When K2Ag2V2O7 (C2/m) is calculated with r2SCAN+U, the volume of the unit cell (Z = 2) is 427.4 Å³ and the volume per atom is 16.44 Å³.
We ran r2SCAN meta-GGA on LiNiAl2 (Fm-3m) and found that its volume of the unit cell is 198.9 Å³, its number of formula units Z is 4 and its volume per atom is 12.43 Å³.
We ran PET-OMAD-S (machine-learned potential) on PtRu3 (Pm-3m) and found that its volume of the unit cell (4 atoms) is 54.82 Å³ and its volume per atom is 13.70 Å³.
When TaSi4C5 (Cm) is calculated with HSE06 hybrid DFT, the volume of the unit cell (20 atoms) is 221.6 Å³.
When spinel MgFe2O4 is calculated with GGA-PBEsol (remark: not the ground state), the volume of the unit cell (56 atoms) is 590.5 Å³.
We ran EAM (force field) on FeCo6Pt7 (C2/m) and found that its volume of the unit cell (Z = 2) is 360.3 Å³.
We ran HSE06 hybrid DFT on SiW (P4/nmm) and found that its volume of the unit cell is 55.70 Å³, its number of formula units Z is 2 and its volume per atom is 13.93 Å³.
We ran optB88-vdW on PtSe2 (P-3m1) and found that its volume of the unit cell is 64.05 Å³ and its number of atoms in the cell is 3.